Calculations on ordered Ge0.125Si0.875 [P-4m2, #115] with GGA-PBE yield a conventional cell volume of 166.3 Å³ and a number of atoms in the cell of 8. Calculations on RbRe2O6 [Fd-3m, #227] with GGA-PBEsol yield a volume of the unit cell (72 atoms) of 1075 Å³. Calculations on Au4InSb [F-43m, #216] with MACE-MPA-0 (machine-learned potential) yield a volume of the unit cell of 510.8 Å³ and a number of formula units Z of 4. Calculations on Ge5Sb2Te5 [Cm] with r2SCAN+D4 yield a unit-cell volume of 686.2 Å³, a number of formula units Z of 2 and a volume per atom of 28.59 Å³. With r2SCAN+U, we obtain for Ba4Y2Fe2O11 [Pmc21, #26] a unit cell volume of 596.6 Å³ and a number of atoms in the cell of 38. Calculations on Zn3InAlSe6 [R3, #146] with HSE yield a unit cell volume (hexagonal axes, Z = 3) of 827.8 Å³. Calculations on Ti2Pt2SnSi [P-4m2, #115] with GGA-PBEsol yield a unit cell volume of 107.9 Å³, a number of formula units Z of 1 and a volume per atom of 17.98 Å³. With r²SCAN, we obtain for L10-ordered MnGa a cell volume V (2 atoms) of 27.30 Å³. Calculations on SrHg2Sn2 [I4/mmm] with r²SCAN yield a unit cell volume (Z = 2) of 284.9 Å³ and a volume per atom of 28.49 Å³. Calculations on Mg3ZnSe3Te [Pmm2, #25] with HSE yield a unit-cell volume of 216.4 Å³ and a number of formula units Z of 1. Calculations on C12H24N2S2 [P-1, #2] with rVV10 yield a cell volume V (40 atoms) of 349.7 Å³. With GGA-PBEsol, we obtain for zinc blende aluminum phosphide [F-43m, #216] a conventional cell volume of 163.5 Å³ and a number of atoms in the cell of 8. Calculations on strontium carbonate [Ama2, #40] with GGA-PBEsol yield a unit cell volume of 279.5 Å³ and a number of atoms in the cell of 20. With PET-OMat-S (machine-learned potential), we obtain for LaCd2SnGe [I4mm, #107] a unit cell volume of 255.3 Å³ and a number of atoms in the cell of 10. Calculations on Al5N3As2 [C2, #5] with PET-OMat-S+D3(BJ) (machine-learned potential) yield a unit cell volume (Z = 2) of 284.5 Å³. With r²SCAN, we obtain for Cs4HClBr2 [P2/m, #10] a unit cell volume (Z = 1) of 351.3 Å³.